At the DFT-r2SCAN level, NbPd5Cu2 (I4/mmm) shows an average volume of niobium atoms by Bader partitioning of 12.6 Å^3, an average volume of palladium atoms by Bader partitioning of 15.8 Å^3 and an average volume of copper atoms by Bader partitioning of 11.4 Å^3. At the DFT-r2SCAN level, Rb replacing K in rinneite K$_3$NaFeCl$_6$ (1 in every 12 substituted) shows a length of lattice vector a of 12.04 Å, a lattice constant c of 13.78 Å, an average distance from the dopant site to its 8 nearest neighbors of 3.290 Å and a change in average atomic volume of 0.799 %. At the DFT-r2SCAN level, SrHfZrIr₂ (I-4m2, No. 119) shows an imaginary part of the interband dielectric function at 3 eV of 10 and an imaginary part of the interband dielectric function at 5 eV of 11. According to DFT-r2SCAN, ZnBe₃WN₄ (R3m, No. 160) has a crystal density of 7.26 g/cm^3, an energy relative to competing phases of 85 meV atom⁻¹ and a cohesive energy of 5.26 eV/atom. At the DFT-PBEsol level, Ba₃As₂Bi (P-62m, No. 189) shows a bulk modulus K of 33 GPa. At the r2SCAN+D3(BJ) level, Ruddlesden–Popper Sr₃Ti₂O₇ ([100]–[001] shear strain: +2.25%) shows a total energy per atom referenced to zero strain of 1.693 meV atom⁻¹ and a τ_shear of 1.886 GPa. According to DFT-r2SCAN, SrNi5P3 (Cmcm) has an unscreened free-carrier plasma energy ħω_p of 2.65 eV, a minimum unscreened plasma energy over polarizations of 2.17 eV, an energy of the lowest plasmon mode of 17.58 eV, a LSPR quality factor −ε′/ε″ (λ = 633 nm) of 0.05, an α_s (opaque sample) of 45 % and a daylight transmission at 10 nm thickness of 29 %. According to HSE06 + SOC, K₂NaGaAs₂ (Ibam, No. 72) has an intrinsic a-axis conductivity per unit relaxation time (σ_a/τ) at T = 900 K of 0.00027 ×10¹⁸ per Ω m s, an intrinsic σ/τ along b at 900 K of 0.00020 ×10¹⁸ per Ω m s and an intrinsic c-axis conductivity normalised by the relaxation time τ at 900 K of 0.00032 ×10¹⁸ per Ω m s. At the r2SCAN + SOC level, mobile electrons in Ba₃SrSn₂O₆ (P-3m1, No. 164) shows an absolute Seebeck coefficient S(T = 600 K) at doping level N = 1e+18 cm⁻³ of -609 μV/K, an absolute Seebeck coefficient S(T = 600 K) at doping level N = 1e+19 cm⁻³ of -412 μV/K, an absolute Seebeck coefficient S(T = 600 K) at doping level N = 1e+20 cm⁻³ of -226 μV/K and an absolute Seebeck coefficient S(T = 600 K) at doping level N = 1e+21 cm⁻³ of -109 μV/K. According to DFT-r2SCAN, ErCoIn₅ (P4/mmm, No. 123) (remark: metallic, and in good metals electrons carry most of the heat) has a Pugh's ratio B/G of 1.96, a longitudinal speed of sound of 3.89 km s⁻¹, a shear wave velocity of 2.14 km s⁻¹, a mean sound velocity v_m of 2.39 km s⁻¹, a T_D of 255 K and a κ_L,min of 0.58 W m⁻¹ K⁻¹. According to DFT-r2SCAN, Ba₃CaBi₂O₉ (P-3m1, No. 164) has a Bi quadrupolar coupling constant C_Q (absolute value) of 130 MHz and a highest pure quadrupole resonance frequency of bismuth of 21.6 MHz. At the DFT (LDA) level, NaV2O4 (C2/c) shows a site-resolved spin magnetic moment of V of 0.00 Bohr magnetons.